Calculated properties

## rhombohedral Si2Ge3 in R3m
DFT (PBEsol) results
unit cell volume (hexagonal axes): 647.0 Å³
number of formula units Z: 6

## tetragonal Ti5MoSi2 in P-4m2
r2SCAN+SOC results
unit cell volume (8 atoms): 121.5 Å³

## Ag2AuTlTiS4 in P-42m
mBEEF results
unit cell volume (9 atoms): 233.8 Å³

## NaAgS in P63/mmc
HSE06 hybrid DFT results
unit cell volume (6 atoms): 124.0 Å³

## tetragonal PdGa5 in I4/mcm
DFT (PBEsol) results
unit cell volume: 405.1 Å³
number of formula units Z: 4

## hexagonal MnP2O7 in P6_3/m
r2SCAN+U results
unit cell volume (20 atoms): 244.8 Å³

## cubic KNaLiRhH6 in F-43m
PET-OMAD-S (machine-learned potential) results
unit cell volume (40 atoms): 426.2 Å³

## tetragonal MgPt7Sb2 in I4/mmm
r2SCAN meta-GGA results
unit cell volume: 353.8 Å³
number of atoms in the cell: 20

## monoclinic strontium dioxide (SrO2) in C2/c
SCAN results
unit cell volume (Z = 4): 179.7 Å³
volume per atom: 14.97 Å³

## orthorhombic In4As3Bi in Amm2
DFT (PBEsol) results
unit cell volume (Z = 2): 487.6 Å³

## CuAg5 in Cmmm
r2SCAN meta-GGA results
unit cell volume (Z = 2): 196.7 Å³
volume per atom: 16.39 Å³

## cubic nickel monogermanide (NiGe) in P2_13
r2SCAN meta-GGA results
unit cell volume: 101.9 Å³
number of atoms in the cell: 8

## B1 beryllium monoxide
r2SCAN meta-GGA results
unit cell volume (8 atoms): 47.44 Å³

## KSbO2 in C2/c
r2SCAN meta-GGA results
unit cell volume: 301.5 Å³
number of formula units Z: 4
volume per atom: 18.84 Å³

## orthorhombic Y3Zn2Al3 in Cmcm
DFT (PBEsol) results
unit cell volume (32 atoms): 670.5 Å³

## rhombohedral caustic soda (NaOH) in R-3
DFT (PBE) results
unit cell volume (hexagonal axes): 771.7 Å³
number of atoms in the cell: 54

## hexagonal uranium diboride (UB2) in P6/mmm
PBE0 results
unit cell volume: 33.45 Å³
number of formula units Z: 1
volume per atom: 11.15 Å³

## vacancy-ordered double perovskite cesium hexabromostannate(IV)
PET-OMat-S (machine-learned potential) results
unit cell volume (36 atoms): 1434 Å³

## cubic Ti3Zn2O in P4_132
r2SCAN meta-GGA results
unit cell volume (24 atoms): 315.6 Å³
volume per atom: 13.15 Å³

## rhombohedral VWCP in R3m
PET-MAD-S 1.6 (machine-learned potential) results
unit cell volume (hexagonal axes): 144.0 Å³
number of formula units Z: 3

## orthorhombic Ta3VPt4 in Fmm2
DFT (PBEsol) results
unit cell volume: 495.0 Å³
number of formula units Z: 4
volume per atom: 15.47 Å³

## monoclinic CsRb2YBr6 in C2/c
r2SCAN+rVV10 results
unit cell volume: 1584 Å³
number of atoms in the cell: 40

## YAu2Si2 in P4/nmm
r2SCAN meta-GGA results
unit cell volume (Z = 2): 185.8 Å³
volume per atom: 18.58 Å³

## rhombohedral Gd2NBr2 in R-3m
r2SCAN+rVV10 results
unit cell volume (hexagonal axes): 342.9 Å³
number of atoms in the cell: 15
volume per atom: 22.86 Å³

## Ta3GaC2 in P63/mmc
r2SCAN meta-GGA results
unit cell volume (Z = 2): 157.4 Å³

## rhombohedral CaRuCu2 in R3m
HISS results
unit cell volume (hexagonal axes, 12 atoms): 227.9 Å³

## MoH2F8 in Cmc21
r2SCAN+rVV10 results
unit cell volume: 506.0 Å³
number of atoms in the cell: 44
volume per atom: 11.50 Å³

## RuO2 in P42/mnm
MACE-MPA-0 (a learned potential that was trained on PBE), at its own relaxed structure and not DFT's results
unit cell volume: 65.82 Å³
number of formula units Z: 2

## La4Os4AlGa in C2
HSE06 hybrid DFT results
unit cell volume: 450.9 Å³
number of formula units Z: 2

## rhombohedral Cr3GeO6 in R-3
r2SCAN+U results
unit cell volume (hexagonal axes, Z = 6): 666.0 Å³
volume per atom: 11.10 Å³

## hexagonal Mg6SiO8 in P6_3mc
DFT (PBEsol) results
unit cell volume: 415.9 Å³
number of formula units Z: 2

## In3N2Sb in P3m1
DFT (PBEsol) results
unit cell volume (12 atoms): 239.3 Å³
volume per atom: 19.95 Å³